{"compound": "Ni5Ge3", "space_group": "#15", "method": "r²SCAN", "average QTAIM charge of Ni [e]": -0.11, "average QTAIM charge of Ge [e]": 0.18}
{"compound": "Na2MgRhO4", "space_group": "#10", "method": "r²SCAN", "spectral width of the indefinite-permittivity range [eV]": 0.40, "absorptive part ε2 of the interband dielectric function averaged from 800 to 2500 nm": 1.0}
{"compound": "Sr2PtTiO6", "space_group": "#14", "method": "r²SCAN", "effective electron mass along c* [m₀]": 0.32, "electron effective mass along [100] [m₀]": 0.56, "electron effective mass me* along the b direction [m₀]": 0.58}
{"compound": "Cs2SnBr2F4", "space_group": "#139", "method": "r2SCAN+rVV10", "shortest Sn–F bond length [Å]": 1.99, "shortest Sn–Br bond length [Å]": 2.56, "shortest Cs–F bond length [Å]": 3.37}
{"compound": "Lu3CuGeS7", "space_group": "#173", "system": "at p = 7.5 GPa", "method": "GGA-PBEsol", "cell volume per atom [A^3/atom]": 17.4}
{"compound": "Sr2SiCN4", "space_group": "#12", "system": "-1.6% equibiaxial strain in (001)", "method": "HSE06@PBE", "calculated band gap Eg [eV]": 2.45}
{"compound": "K2NaZnB5O10", "space_group": "#15", "method": "r2SCAN shifted to the HSE06 gap", "refractive index extrapolated to infinite wavelength": 1.53, "ε_inf": 2.33, "589 nm refractive index": 1.54, "double refraction at long wavelengths": 0.019, "birefringence (λ = 589 nm)": 0.020, "constringence": 71}
{"compound": "In7SnBi5", "space_group": "#8", "method": "r2SCAN+rVV10", "average QTAIM charge of In [e]": 0.10, "average QTAIM charge of Sn [e]": 0.05, "average QTAIM charge of Bi [e]": -0.15}